Simulation summary

Task: estimate the r2SCAN result for KCuPO4 (Cmce) (at 300 K).
Answer: lattice component of thermal conductivity (κ<sub>l</sub>) 2.2 W/(m·K), lattice thermal conductivity κ<sub>pure</sub> of isotopically pure material 2.2 W/(m·K), lattice thermal conductivity including grain-boundary scattering (100 nm grains) 1.7 W/(m·K), phononic thermal diffusivity 1.1 mm²/s, ρc_v 2.02 MJ/(m³ K) and heat-capacity-weighted anharmonic linewidth (% of frequency) 3.4

Task: estimate the r2SCAN result for Sr2NiRuIn4 (Amm2).
Answer: interband contribution to ε<sub>2</sub> at 3 eV 11 and interband contribution to ε<sub>2</sub> at 5 eV 5.7

Q: What does r2SCAN with HSE06 band edges give for Co on In's site in In3AlO6 (R-3) (in the growth that favours it most) (remark: further charges may be stable)?
A: The defect formation energy at the valence band maximum (q = +2) is -0.75 eV, the defect formation energy at the valence band maximum (q = +1) is -0.12 eV, the defect formation energy at the valence band maximum (q = 0) is 1.09 eV and the defect formation energy at the valence band maximum (q = -1) is 3.51 eV.

Q: What does r2SCAN give for In<sub>4</sub>Au<sub>2</sub>Pd (R-3m, No. 166)?
A: The DOS at the Fermi level (SOC included) is 0.38 per eV per atom.